First-principles data

At the r²SCAN level, TbAsO4 (I4_1/amd) (at 300 K) shows a lattice thermal conductivity of 11 W/mK, a κ_lat without phonon-isotope scattering of 11 W/mK, a lattice thermal conductivity of a polycrystal with 100 nm grains of 6.9 W/mK, a lattice thermal diffusivity (D_lat) of 4.8 mm²/s, a CV per unit volume of 2.31 MJ/(m³ K) and a specific-heat-weighted anharmonic phonon linewidth in percent of frequency of 1.3.
According to r²SCAN, Cu5Zn3 (Cmmm) has a Cu 3d partial density of states at the Fermi level per eV per Cu atom of 0.083 and a Zn 3d partial density of states at the Fermi level per eV per Zn atom of 0.007.